Calculated properties

We ran r2SCAN+U on Mn2Pd3O8 (C2/m, no. 12) (temp. 600 K) and found that its phonon frequency at 50% of cumulative κ_lat (grain size 100 nm) is 78 cm^-1 and its phonon frequency at 90% of cumulative κ_lat (grain size 100 nm) is 194 cm^-1. When CrSiSe3 (R-3, no. 148) (temp. 600 K) is calculated with r2SCAN+rVV10, the phonon frequency at 50% of cumulative κ_lat (grain size 100 nm) is 61 cm^-1 and the phonon frequency at 90% of cumulative κ_lat (grain size 100 nm) is 111 cm^-1. We ran r2SCAN on ZnInON (Pca21, no. 29) (temp. 600 K) and found that its phonon frequency at 50% of cumulative κ_lat (grain size 100 nm) is 85 cm^-1 and its phonon frequency at 90% of cumulative κ_lat (grain size 100 nm) is 180 cm^-1. We ran r2SCAN on ordered Mg0.5Hg0.5SiAs2 (I-4, no. 82) (temp. 600 K) and found that its phonon frequency at 50% of cumulative κ_lat (grain size 100 nm) is 74 cm^-1 and its phonon frequency at 90% of cumulative κ_lat (grain size 100 nm) is 140 cm^-1. When ordered In0.5Ga0.5F3 (R-3, no. 148) (temp. 300 K) is calculated with r2SCAN, the phonon frequency at 50% of cumulative κ_lat (grain size 100 nm) is 65 cm^-1 and the phonon frequency at 90% of cumulative κ_lat (grain size 100 nm) is 228 cm^-1. We ran r2SCAN on MgPtTeO6 (P42nm) (at 300 K) and found that its phonon frequency at 50% of cumulative κ_lat (grain size 100 nm) is 109 cm^-1 and its phonon frequency at 90% of cumulative κ_lat (grain size 100 nm) is 216 cm^-1. We ran r2SCAN+rVV10 on CuGeS3 (P21/m, no. 11) (temp. 600 K) and found that its phonon frequency at 50% of cumulative κ_lat (grain size 100 nm) is 74 cm^-1 and its phonon frequency at 90% of cumulative κ_lat (grain size 100 nm) is 145 cm^-1. When Y2CuB4O10 (P21/c, no. 14) (temp. 300 K) is calculated with r2SCAN, the phonon frequency at 50% of cumulative κ_lat (grain size 100 nm) is 104 cm^-1 and the phonon frequency at 90% of cumulative κ_lat (grain size 100 nm) is 419 cm^-1. When indium antimonate (InSbO4) (Cmmm, no. 65) (temp. 300 K) is calculated with r2SCAN, the phonon frequency at 50% of cumulative κ_lat (grain size 100 nm) is 129 cm^-1 and the phonon frequency at 90% of cumulative κ_lat (grain size 100 nm) is 270 cm^-1. When lithium zinc germanate (Li2ZnGeO4) (Pc, no. 7) (temp. 300 K) is calculated with r2SCAN, the phonon frequency at 50% of cumulative κ_lat (grain size 100 nm) is 80 cm^-1 and the phonon frequency at 90% of cumulative κ_lat (grain size 100 nm) is 188 cm^-1. We ran r2SCAN+U on Ba4Mn3HfO12 (R-3m, no. 166) (temp. 600 K) and found that its phonon frequency at 50% of cumulative κ_lat (grain size 100 nm) is 68 cm^-1 and its phonon frequency at 90% of cumulative κ_lat (grain size 100 nm) is 309 cm^-1. We ran r2SCAN+U on Mn(PO4)F (P-1, no. 2) (temp. 300 K) and found that its phonon frequency at 50% of cumulative κ_lat (grain size 100 nm) is 111 cm^-1 and its phonon frequency at 90% of cumulative κ_lat (grain size 100 nm) is 322 cm^-1. We ran r2SCAN+U on CaCu3Fe2Sb2O12 (Pn-3, no. 201) (temp. 300 K) and found that its phonon frequency at 50% of cumulative κ_lat (grain size 100 nm) is 86 cm^-1 and its phonon frequency at 90% of cumulative κ_lat (grain size 100 nm) is 207 cm^-1. When Ba2Fe2Ti4O13 (C2/m) (at 600 K) is calculated with r2SCAN+U, the phonon frequency at 50% of cumulative κ_lat (grain size 100 nm) is 78 cm^-1 and the phonon frequency at 90% of cumulative κ_lat (grain size 100 nm) is 380 cm^-1. When Tm(OH)2Cl (P21/m, no. 11) (temp. 300 K) is calculated with r2SCAN+rVV10, the phonon frequency at 50% of cumulative κ_lat (grain size 100 nm) is 76 cm^-1. When Na2Zn(PO4)(OH) (P21/c, no. 14) (temp. 300 K) is calculated with r2SCAN, the phonon frequency at 90% of cumulative κ_lat (grain size 100 nm) is 168 cm^-1. We ran r2SCAN on MgIn2N2 (R-3m, no. 166) (temp. 300 K) and found that its phonon frequency at 50% of cumulative κ_lat (grain size 100 nm) is 101 cm^-1 and its phonon frequency at 90% of cumulative κ_lat (grain size 100 nm) is 170 cm^-1. When LiCrSnS4 (Imma, no. 74) (temp. 300 K) is calculated with r2SCAN, the phonon frequency at 50% of cumulative κ_lat (grain size 100 nm) is 70 cm^-1 and the phonon frequency at 90% of cumulative κ_lat (grain size 100 nm) is 230 cm^-1. When KNa2GaO3 (Pnma, no. 62) (temp. 300 K) is calculated with r2SCAN, the phonon frequency at 50% of cumulative κ_lat (grain size 100 nm) is 61 cm^-1 and the phonon frequency at 90% of cumulative κ_lat (grain size 100 nm) is 294 cm^-1. We ran r2SCAN on Cs2Mo3O9(SeO3) (P63, no. 173) (temp. 300 K) and found that its phonon frequency at 50% of cumulative κ_lat (grain size 100 nm) is 69 cm^-1 and its phonon frequency at 90% of cumulative κ_lat (grain size 100 nm) is 283 cm^-1. We ran r2SCAN+rVV10 on AcBrClF (R3m, no. 160) (temp. 600 K) and found that its phonon frequency at 50% of cumulative κ_lat (grain size 100 nm) is 47 cm^-1 and its phonon frequency at 90% of cumulative κ_lat (grain size 100 nm) is 98 cm^-1. We ran r2SCAN+U+rVV10 on Fr3Fe2Cl9 (P63/mmc, no. 194) (temp. 300 K) and found that its phonon frequency at 50% of cumulative κ_lat (grain size 100 nm) is 20 cm^-1 and its phonon frequency at 90% of cumulative κ_lat (grain size 100 nm) is 50 cm^-1. We ran r2SCAN+rVV10 on Ba2TaAs3 (Cmcm) (at 300 K) and found that its phonon frequency at 50% of cumulative κ_lat (grain size 100 nm) is 56 cm^-1 and its phonon frequency at 90% of cumulative κ_lat (grain size 100 nm) is 136 cm^-1. When La4Co3MnO12 (P-1, no. 2) (temp. 600 K) is calculated with r2SCAN+U, the phonon frequency at 50% of cumulative κ_lat (grain size 100 nm) is 70 cm^-1 and the phonon frequency at 90% of cumulative κ_lat (grain size 100 nm) is 411 cm^-1. We ran r2SCAN on VFe4AlSi2 (R-3m) (at 600 K) and found that its phonon frequency at 50% of cumulative κ_lat (grain size 100 nm) is 211 cm^-1 and its phonon frequency at 90% of cumulative κ_lat (grain size 100 nm) is 314 cm^-1. When AsSeI (P21/c) (at 300 K) is calculated with r2SCAN+rVV10, the phonon frequency at 50% of cumulative κ_lat (grain size 100 nm) is 35 cm^-1 and the phonon frequency at 90% of cumulative κ_lat (grain size 100 nm) is 78 cm^-1. We ran r2SCAN on InBS2 (R-3m, no. 166) (temp. 300 K) and found that its phonon frequency at 50% of cumulative κ_lat (grain size 100 nm) is 175 cm^-1 and its phonon frequency at 90% of cumulative κ_lat (grain size 100 nm) is 323 cm^-1. When rhodium oxyhydroxide (RhO(OH)) (Pmn21, no. 31) (temp. 600 K) is calculated with r2SCAN, the phonon frequency at 50% of cumulative κ_lat (grain size 100 nm) is 156 cm^-1 and the phonon frequency at 90% of cumulative κ_lat (grain size 100 nm) is 255 cm^-1. We ran r2SCAN on BaPdWO6 (P312, no. 149) (temp. 300 K) and found that its phonon frequency at 50% of cumulative κ_lat (grain size 100 nm) is 58 cm^-1 and its phonon frequency at 90% of cumulative κ_lat (grain size 100 nm) is 221 cm^-1. When CoTi4(PO4)6 (R-3, no. 148) (temp. 300 K) is calculated with r2SCAN+U, the phonon frequency at 50% of cumulative κ_lat (grain size 100 nm) is 75 cm^-1 and the phonon frequency at 90% of cumulative κ_lat (grain size 100 nm) is 299 cm^-1. We ran r2SCAN on Mg2TaN3 (C2/c, no. 15) (temp. 300 K) and found that its phonon frequency at 50% of cumulative κ_lat (grain size 100 nm) is 95 cm^-1 and its phonon frequency at 90% of cumulative κ_lat (grain size 100 nm) is 293 cm^-1. We ran r2SCAN+U on Ca2Fe2O5 (Pnma) (at 300 K) and found that its phonon frequency at 50% of cumulative κ_lat (grain size 100 nm) is 77 cm^-1 and its phonon frequency at 90% of cumulative κ_lat (grain size 100 nm) is 316 cm^-1.